Calculated properties

Q: What does GGA-PBEsol give for monoclinic I4InLi2Tl (space group P2/m)?
A: The transverse speed of sound in a polycrystal is 1.292 km/s and the elastic Debye temperature is 134.7 K.

Task: estimate the r²SCAN result for F on O's site next to interstitial O in β-Ga2O3 (space group C2/m) (remark: the host may rearrange around F_O–O_i(+1); F_O–O_i(-1) has rearranged away from the named sites).
Answer: transition level above valence band (+1/-1) 1.02 eV

Task: estimate the HSE06 with spin–orbit coupling result for holes in orthorhombic Ag2SeSnTe2 (space group Cmc2_1).
Answer: highest power factor over relaxation time (300 K) 6.7 ×10¹⁰ W/(m K² s), highest power factor over relaxation time (600 K) 17 ×10¹⁰ W/(m K² s) and highest power factor over relaxation time (900 K) 25 ×10¹⁰ W/(m K² s)

Task: estimate the r2SCAN with HSE06 band edges result for a missing lanthanum atom in orthorhombic lanthanum disulfide (remark: further charges may be stable).
Answer: transition level above valence band (-2/-3) 0.72 eV and transition level below conduction band (-2/-3) 0.58 eV

Q: What does HSE give for trigonal Ca2F2Te (space group P-3m1)?
A: The volume is 21.1 Å³/atom.

Q: What does GW (G0W0@r2SCAN) give for fluorite cerium(IV) oxide?
A: The quasiparticle weight at valence top is 0.71 and the quasiparticle weight at conduction bottom is 0.59.

Task: estimate the r2SCAN+U shifted to the HSE06 gap result for triclinic FeLi3Ni4O8 (space group P-1).
Answer: calculated onset above band gap 0.65 eV, onset of direct absorption at 10 per μm 2.42 eV, direct absorption at 589 nm 0.00 per μm and efficiency of an ideal solar cell 0.5 μm thick by direct absorption 11.7 %

Task: estimate the r2SCAN+rVV10 result for monoclinic Cr4P3Sb2 (space group P2_1/m).
Answer: volume 17.2 Å³/atom

Q: What does r²SCAN give for tetragonal Hf5NbRu4 (space group P4/mmm)?
A: The mean interband ε2 from 800 to 2500 nm is 34.

Q: What does r²SCAN give for KBC (space group P-6m2)?
A: The lowest optical phonon at the zone centre (negative if imaginary) is 180.6 cm⁻¹.

Task: estimate the r2SCAN+rVV10 result for Im-3m Nb (110) grown on Pmn2_1 Cu2ZnSiS4 (010).
Answer: shortest distance across 2.41 Å and interface dipole 0.0813 eV

Task: estimate the r²SCAN result for tetragonal AlFO3Sr2 (space group P4/nmm) (temp. 600 K).
Answer: lattice thermal conductivity 3.5 W/(m K), isotopically pure lattice thermal conductivity 3.5 W/(m K), lattice thermal conductivity in 100 nm grains 3.1 W/(m K), lattice thermal diffusivity 1.2 mm²/s, isochoric heat capacity 2.97 MJ/(m³ K) and heat capacity weighted anharmonic linewidth percent of frequency 5.6

Task: estimate the r²SCAN result for monoclinic Ga3NO3 (space group Pm).
Answer: electron mass (along b) 0.26 m_e and electron mass (across that direction) 0.27 m_e

Q: What does HSE give for monoclinic FeHLi2O8P2 (space group P2_1)?
A: The calculated least direct gap is 3.95 eV.

Q: What does HSE give for rhombohedral I6LuNa3 (space group R3)?
A: The lowest optical phonon at the zone centre (negative if imaginary) is 34.95 cm⁻¹.

Task: estimate the r2SCAN+rVV10 result for Im-3m Li (100) grown on Cmcm Pd3S (111), lattice match 4.
Answer: work of separation 2.70 J/m², shortest distance across 2.25 Å and contact potential -1.58 eV

Q: What does r²SCAN give for tetragonal MgPd2Sb2Zr (space group I-42d)?
A: The nearest neighbours (Zr–Pd) is 2.72 Å, the nearest neighbours (Pd–Sb) is 2.74 Å and the nearest neighbours (Mg–Pd) is 2.77 Å.

Q: What does r²SCAN give for NiRuRh (space group Imm2)?
A: The nearest neighbours (Ru–Rh) is 2.57 Å and the nearest neighbours (Ni–Rh) is 2.58 Å.

Task: estimate the r²SCAN result for rhombohedral Mg2Pd3Sc2 (space group R-3m).
Answer: mean Bader charge (Sc) 1.58 e, mean Bader charge (Mg) 1.46 e and mean Bader charge (Pd) -2.02 e

Q: What does r²SCAN give for hexagonal Ni2SiY (space group P6_3/mmc)?
A: The nearest neighbours (Ni–Si) is 2.34 Å and the nearest neighbours (Y–Ni) is 2.80 Å.

Q: What does r2SCAN+U give for monoclinic CoCuF6Mg (space group C2/c)?
A: The density is 4.32 g/cm³.

Q: What does r²SCAN give for the (100) surface of La3Ni3Zn (space group Cmcm) (ending in La3Ni3Zn over La3Ni3Zn)?
A: The outer atoms move out from slab middle (La) is 0.16 Å, the outer atoms move out from slab middle (Ni) is -0.34 Å and the outer atoms move out from slab middle (Zn) is -0.12 Å.

Q: What does SevenNet-l3i5 (machine-learned potential) give for orthorhombic Cu2Ge (space group Pnma) (remark: doubtful: it relaxed to a cell whose proportions differ from the given one's by over 8%)?
A: The energy of formation is 0.04 eV/atom.

Q: What does r²SCAN give for trigonal scandium oxysulfide (space group P-3m1) (remark: without LO-TO splitting)?
A: The top optical phonon is 517 cm-1.

Q: What does HSE give for KNaHF (space group R3m)?
A: The calculated band gap is 4.64 eV.

Q: What does r²SCAN give for orthorhombic AgCu7 (space group Pmmm)?
A: The states at the Fermi level is 0.28 per eV per atom.

Task: estimate the HSE result for a pair made of an aluminum atom occupying a hafnium lattice site and a gallium atom occupying a hafnium lattice site in ordered Hf0.5Zr0.5O2 (space group Pc) (ordered alloy phase) (remark: the host may rearrange around Al_Hf–Ga_Hf(0); shallow levels aren't counted).
Answer: highest stable charge 0 e

Q: What does r²SCAN give for cubic Ba2S6UV (space group Fm-3m)?
A: The states at Fermi level with spin-orbit coupling is 0.32 per eV per atom.

Q: What does r2SCAN+D4 give for monoclinic AgAl2Br8Cu (space group C2)?
A: The volume is 30.2 Å³/atom.

Q: What does r²SCAN give for rhombohedral CoIr2Zn (space group R3m)?
A: The plasma frequency is 6.08 eV, the rms Fermi velocity is 5.49 ×10⁵ m/s, the resistivity times mean free path is 8.62 ×10⁻¹⁶ Ω m², the lowest plasma frequency is 4.53 eV, the highest plasma frequency is 6.72 eV and the resistivity times mean free path along best axis is 7.01 ×10⁻¹⁶ Ω m².

Q: What does r²SCAN give for tetragonal Ba12O20Sr (space group I4/mmm)?
A: The energy of formation is -2.31 eV/atom.

Task: estimate the r²SCAN result for hexagonal ordered Hf0.125Ti0.875 (space group P-6m2).
Answer: energy of formation 0.03 eV/atom